DFT results

Q: What does r2SCAN with HSE06 band edges give for interstitial H in pyrite-type SnO2 (Pa-3) (in the growth that favours it most)?
A: The E_f(q = +1, EF = E_VBM) is -2.35 eV and the E_f(q = 0, EF = E_VBM) is 0.21 eV.

Q: What does r2SCAN give for orthorhombic Ti-Nb-Mn compound TiNbMn (Imma)?
A: The spectral width of the indefinite-permittivity range is 0.00 eV and the mean ε2 over 800–2500 nm (interband only, no Drude term) is 45.

Task: estimate the r2SCAN+rVV10 result for monoclinic mercury zinc selenide (HgZnSe2) (Cm) (at a temperature of 300 K).
Answer: percentage ratio of third-order to harmonic forces under classical thermal sampling 25, four-phonon percentage of the total scattering rate of heat-carrying phonons 36 and tunnelling contribution as a percentage of thermal conductivity 14

Task: estimate the HSE06+SOC result for orthorhombic lead hafnium sulfide (PbHfS3) (Pnma).
Answer: relaxation-time-normalized electrical conductivity of the undoped crystal parallel to the a axis at 900 K 4.9e-05 ×10¹⁸ per Ω m s, ratio of b-axis electrical conductivity to relaxation time at 900 K without doping 5e-05 ×10¹⁸ per Ω m s and ratio of c-axis electrical conductivity to relaxation time at 900 K without doping 6.1e-06 ×10¹⁸ per Ω m s